DFT results

Compound, Symmetry, Theory, Remark, Wiedemann–Franz estimate of κ_e at T = 300 K [W/(m·K)], Ratio of bulk modulus to shear modulus, Speed of longitudinal sound waves [km/s], Shear wave velocity [km/s], Mean acoustic wave velocity [km/s], Debye temperature [K], "κ_L,min [W/(m·K)]"
Sr2Pd2In, #15, DFT (r2SCAN), "metallic, and in good metals electrons carry most of the heat", 27, 2.33, 3.64, 1.90, 2.13, 215, 0.48
TaRhIrZn, #119, DFT (r2SCAN), "metallic, and in good metals electrons carry most of the heat", 63, 2.49, 5.06, 2.59, 2.90, 353, 0.95